Task: estimate the r2SCAN result for SnCaO2S (P4mm, #99) (temperature: 300 K).
Answer: cubic-to-harmonic force ratio in percent at classical thermal displacements 17, four-phonon percentage of the total scattering rate of heat-carrying phonons 5 and 100 × κC/(κP + κC) 1

Task: estimate the r2SCAN+U result for Ca2Fe2O5 (Pnma) (at 300 K).
Answer: cubic-to-harmonic force ratio in percent at classical thermal displacements 17, four-phonon percentage of the total scattering rate of heat-carrying phonons 7 and 100 × κC/(κP + κC) 22

Task: estimate the r2SCAN result for PdZn2O4 (P4_122, #91) (temperature: 300 K).
Answer: cubic-to-harmonic force ratio in percent at classical thermal displacements 15, four-phonon percentage of the total scattering rate of heat-carrying phonons 6 and 100 × κC/(κP + κC) 2

Task: estimate the r2SCAN+rVV10 result for Nd3AgSiSe7 (P63) (at 300 K).
Answer: cubic-to-harmonic force ratio in percent at classical thermal displacements 17, four-phonon percentage of the total scattering rate of heat-carrying phonons 7 and 100 × κC/(κP + κC) 11

Task: estimate the r2SCAN result for CaSO4 (P6422) (at 300 K).
Answer: cubic-to-harmonic force ratio in percent at classical thermal displacements 14

Q: What does r2SCAN+U give for WTaBa2O6 (Fm-3m, #225) (temperature: 600 K)?
A: The cubic-to-harmonic force ratio in percent at classical thermal displacements is 21, the four-phonon percentage of the total scattering rate of heat-carrying phonons is 13 and the 100 × κC/(κP + κC) is 9.

Task: estimate the r2SCAN result for WHfSrO6 (P-31c, #163) (temperature: 300 K).
Answer: cubic-to-harmonic force ratio in percent at classical thermal displacements 15, four-phonon percentage of the total scattering rate of heat-carrying phonons 7 and 100 × κC/(κP + κC) 9

Q: What does r2SCAN give for CrCoS3 (P2_1/m, #11) (temperature: 300 K)?
A: The cubic-to-harmonic force ratio in percent at classical thermal displacements is 15, the four-phonon percentage of the total scattering rate of heat-carrying phonons is 3 and the 100 × κC/(κP + κC) is 1.